We ran r²SCAN on Sr2MgZn in R3m and found that its unit cell volume (hexagonal axes) is 463.6 Å³ and its number of formula units Z is 3.

We ran r2SCAN+rVV10 on Bi2Ni5O12 in No. 12 and found that its unit cell volume (38 atoms) is 434.3 Å³.

When YAlTe2 in No. 6 is calculated with PET-MAD-S 1.6 (machine-learned potential), the unit cell volume (4 atoms) is 108.0 Å³.

When Mg2CdMoO6 in No. 146 is calculated with BEEF-vdW, the conventional cell volume (hexagonal axes) is 348.9 Å³, the number of atoms in the cell is 30 and the volume per atom is 11.63 Å³.

We ran GGA-PBE on BaPbTiSnO6 in No. 40 and found that its unit cell volume is 610.7 Å³ and its number of atoms in the cell is 40.

When InAs3O9 in No. 176 is calculated with r²SCAN, the unit cell volume (26 atoms) is 450.1 Å³.

We ran MACE-MPA-0+D3(BJ) (machine-learned potential) on BaCaCu4O4 in I-4m2 and found that its unit-cell volume (20 atoms) is 297.1 Å³.

We ran HSE12s on EuTi2Ir2 in No. 139 and found that its volume of the conventional unit cell is 197.9 Å³ and its number of formula units Z is 2.

When Ba3Nb2O8 in R-3 is calculated with r2SCAN+rVV10, the volume of the conventional unit cell (hexagonal axes) is 668.8 Å³ and the number of atoms in the cell is 39.

We ran CHGNet 0.3.0 (machine-learned potential) on L12 Pt3Zn and found that its volume of the conventional unit cell is 60.86 Å³ and its number of atoms in the cell is 4.

When ReB2-type WB2 in No. 194 is calculated with r²SCAN, the cell volume V (Z = 2) is 57.18 Å³.

We ran AM05 on ordered V3Ge0.5Si0.5 in No. 200 and found that its unit cell volume is 102.3 Å³ and its number of atoms in the cell is 8.

When Sr2HfZrO6 in No. 225 is calculated with r²SCAN, the unit cell volume is 564.8 Å³ and the number of atoms in the cell is 40.

We ran GGA-PBEsol on SrAl2ZrO6 in R32 and found that its cell volume (hexagonal axes) is 305.7 Å³ and its number of formula units Z is 3.

When InTaO4 in P1 is calculated with r²SCAN, the unit cell volume is 292.9 Å³ and the number of formula units Z is 4.

We ran LDA on Cd3ZnS4 in P3m1 and found that its volume of the conventional unit cell (8 atoms) is 179.0 Å³.